Computed values

D03 Mn$_3$Ga(110) surface, 4.0-Å-thick slab; PBEsol (remark: not the ground state; doubtful); surface energy: 1.9 J/m²
B4P4N4Se3 (space group P3); r2SCAN; calculated Kane energy of the transition across the least direct gap: 0.21 eV
RuRhP (space group Pnma); r2SCAN; formation energy: -0.6 eV per atom
cubic perovskite silver tantalate, biaxially strained by -3% in the (001) plane; r2SCAN; calculated smallest direct gap: 2.393 eV
Li$_2$MgTl (space group Fm$\bar{3}$m); r2SCAN; density: 5.35 g/cm³; energy above competing phases: 33 meV/atom; cohesive energy: 1.96 eV/atom; states at Fermi level: 0.29 per eV per atom
VMo3Ni2B4 (space group Pmm2); r2SCAN; density: 8.30 g/cm³; energy above competing phases: 6 meV/atom; cohesive energy: 6.12 eV/atom; states at Fermi level: 0.43 per eV per atom
wurtzite zinc(II) selenide; PBEsol; electron effective mass: 0.10 electron masses; vs lab value: ZnSe (F-43m): electron mass = 0.16 m_e (298 K, density-of-states)
PdSbS (space group P2$_1$3), constrained to the NiSbS lattice; PBEsol; mean distance to the nearest neighbour: 2.391 Å; mean distance from the Pd site to its 6 nearest neighbours: 2.441 Å
Fe2OF4 (space group I-42m); r²SCAN+U; largest altermagnetic splitting: 0.21 eV; mean altermagnetic splitting: 0.051 eV; lead of the best altermagnetic order over the best other: 39.3 meV per magnetic atom
sodium azide (NaN$_3$) (space group R$\bar{3}$m); LDA; lowest optical phonon at the zone centre (negative if imaginary): 140.7 cm⁻¹
SrBe$_2$TiO$_5$ (space group R3m); r2SCAN; volume: 10 Å³ per atom
Al$_2$VO$_4$(PO$_4$) (space group Amm2); r2SCAN; magnetic moment: 0.0 μB per atom
antifluorite lithia, under 9 GPa; PET-MAD-S 1.6 (machine-learned potential); mean lattice thermal conductivity at 300 K: 50.02 W/(m K); mean lattice thermal conductivity at 300 K with a single isotope of each element: 54.13 W/(m K)
Y$_3$PdAg$_2$In$_3$ (space group P$\bar{6}$2m); BEEF-vdW; density: 7.33 g/cm³; states at Fermi level: 0.60 per eV per atom
Rh$_3$Sb (space group Pm$\bar{3}$m); r2SCAN; shear modulus: 113 GPa; Young's modulus: 291 GPa
Pb2ZrTiO6 (space group P4mm); MACE-MPA-0+D3(BJ) (machine-learned potential); volume: 14 Å³ per atom
wurtzite gallium(III) nitride (space group P6$_3$mc); PBE0; calculated band gap: 3.9 eV; vs lab value: band gap = 3.39 eV (300 K)
sodium yttrium oxide (NaYO$_2$) (space group C2/c); r2SCAN; density: 4.40 g/cm³; energy above competing phases: -124 meV/atom; cohesive energy: 5.77 eV/atom
RuPdBe$_2$ (space group Fm$\bar{3}$m); isotropic Eliashberg theory in PBEsol; superconducting temperature by isotropic Eliashberg theory: 0.2 K
ordered Sn$_{0.5}$Ge$_{0.5}$O$_2$ (space group Cmmm); MS2; formation energy: -1.8 eV per atom
ordered AlAs$_{0.5}$Sb$_{0.5}$ (space group P$\bar{4}$m2), biaxially strained by -2% in the (001) plane; PBEsol on HSE06 bands with spin–orbit coupling (remark: doubtful); hole mobility at 300 K (mean over directions): 798.3 cm²/(V s); hole mobility at 300 K (in the strained plane, on average): 923.2 cm²/(V s); hole mobility at 300 K (normal to the strained plane): 548.6 cm²/(V s)
ZrGeC$_2$ (space group P3m1); HSE06; calculated band gap: 2.0 eV
Hf(AsO4)Cl (space group C2/c); r2SCAN; formation energy: -2.3 eV per atom
Co$_8$Ge (space group R$\bar{3}$); r2SCAN; density: 8.93 g/cm³; cohesive energy: 4.62 eV/atom; states at Fermi level: 0.88 per eV per atom